Q: What does DFT (PBEsol) give for cubic Mo3Sb [#223] (compare: elements)?
A: The volume V from the PBE functional revised for solids (PBEsol) is 16.20 Å3/atom and the E_f (PBEsol) is 0.069 eV atom⁻¹.